compound	space group	system	functional	remark	result	experiment
tetragonal CaBa₂Si₄B₂O₁₄	#121	-	r2SCAN meta-GGA	-	percent change of axes for 1 percent of volume (a) 0.28; percent change of axes for 1 percent of volume (c) 0.44	-
rhombohedral GaLaF₆	#166	-	HSE06 hybrid DFT	-	calculated least direct gap 8.71 eV; calculated band gap with spin-orbit coupling 8.60 eV	-
amorphous Si3N4	-	interstitial Ru, mean over sites	r2SCAN meta-GGA	the same calculation in HSE06 failed its lab check in oxides; a learned potential made the glass	transition level above valence band (+3/+2) -0.54 eV; transition level above valence band (+2/+1) 0.48 eV; transition level above valence band (+1/0) 1.40 eV	-
monoclinic Li₂VO₈P₂	#14	-	r2SCAN+U	-	elastic constant (C11) 131 GPa; elastic constant (C12) -4.9 GPa; elastic constant (C13) -6.6 GPa; elastic constant (C22) 41.8 GPa; elastic constant (C23) 16.3 GPa; elastic constant (C33) 150 GPa	-
CsTbZnSe3	Cmcm	at 600 K	r2SCAN+rVV10	-	lattice thermal conductivity 0.74 W/(m K); isotopically pure lattice thermal conductivity 0.74 W/(m K); lattice thermal conductivity in 100 nm grains 0.65 W/(m K); lattice thermal diffusivity 0.53 mm²/s; isochoric heat capacity 1.38 MJ/(m³ K); heat capacity weighted anharmonic linewidth percent of frequency 4.6	-
monoclinic Pt₆Ba₂GeSi	#12	-	r2SCAN meta-GGA	-	quadrupole coupling size (Ge) 38.9 MHz; highest NQR line (Ge) 6.46 MHz; field gradient Vzz (Si) -3.29 ×10²¹ V/m²; field gradient's asymmetry (Si) 0.25	-
rhombohedral MgGaInO₄	#160	+1.6% biaxial strain in the (0001) plane, other dimensions held	r2SCAN meta-GGA	-	energy relative to the unstrained cell 6.774 meV/atom; mean in-plane stress, positive in tension 5.945 GPa	-
amorphous SiO2/largely crystalline HfO2 with an oxide layer of 75% Cs and 25% Ga	-	-	r2SCAN meta-GGA	a learned potential made the glass	added thickness 3.468 Å; energy per cation from its crystalline oxide -1.354 eV	-
Cs2K2OBr2	I4/mmm	-	HSE06 hybrid DFT	-	calculated band gap 2.5 eV	-
orthorhombic ZnSrOS	#19	-	r2SCAN meta-GGA	-	mean Bader charge (Sr) 1.57 e; mean Bader charge (Zn) 1.06 e; mean Bader charge (O) -1.39 e; mean Bader charge (S) -1.25 e	-
HfPN3	C2/c	holes	HSE06 with spin–orbit coupling	-	Seebeck coefficient at 900 K (doping 1e+18 per cm³) 712 μV/K; Seebeck coefficient at 900 K (doping 1e+19 per cm³) 514 μV/K; Seebeck coefficient at 900 K (doping 1e+20 per cm³) 319 μV/K; Seebeck coefficient at 900 K (doping 1e+21 per cm³) 145 μV/K	-
(201)-oriented B20 CoSi surface	-	no spin	r2SCAN meta-GGA	-	work function 4.9 eV	CoSi (P213): work function = 4.87 eV (polycrystal)